Computed values

compound; symmetry; functional; remark; result
GeVO4; Cmmm; DFT-r2SCAN; -; "shear modulus 146 GPa; Young's modulus 368 GPa"
CH3CeO7S; P4_3, #78; r²SCAN+U; -; "distance to the next valence band of its spin 0.00 eV; distance to the valence top of the other spin 2.12 eV"
ordered Ba3.5Ca0.5IrO6; R32, #155; DFT-r2SCAN; -; "rms displacement at 298 K (Ba, c) 0.085 Å; rms displacement at 298 K (Ba, perpendicular to c) 0.087 Å; rms displacement at 298 K (Ca, c) 0.075 Å; rms displacement at 298 K (Ca, perpendicular to c) 0.084 Å; rms displacement at 298 K (Ir, c) 0.060 Å; rms displacement at 298 K (Ir, perpendicular to c) 0.064 Å"
tetragonal SrSnO3; I4/mcm; DFT-r2SCAN; -; median energy of the optical transitions 9.525 eV
Ga6Sr4O12Te; I-43m, #217; DFT-r2SCAN; -; lowest optical phonon at the zone centre (negative if imaginary) -31.26 cm⁻¹
Co-Ta-Fe-B metallic glass (20 at.% Ta, 15 at.% Fe and 6 at.% B, balance Co); -; DFT-r2SCAN; a learned potential made the glass; "harmonic heat capacity (100 K) 0.174 J/(g K); harmonic heat capacity (150 K) 0.228 J/(g K); harmonic heat capacity (200 K) 0.257 J/(g K); harmonic heat capacity (250 K) 0.273 J/(g K); harmonic heat capacity (300 K) 0.283 J/(g K); harmonic heat capacity (400 K) 0.295 J/(g K)"
ScPbCsF6; P312, #149; r²SCAN shifted to the HSE06 gap with spin–orbit coupling; -; "onset of direct absorption at 1 per μm 5.87 eV; calculated onset above band gap 0.10 eV; onset of direct absorption at 10 per μm 5.88 eV; direct absorption at 589 nm 0.00 per μm; efficiency of an ideal solar cell 0.5 μm thick by direct absorption 0.0 %"
ordered Y2PSe0.75S0.25; R-3m, #166; DFT-r2SCAN; -; "width of hyperbolic range 0.00 eV; mean interband ε2 from 800 to 2500 nm 3.6"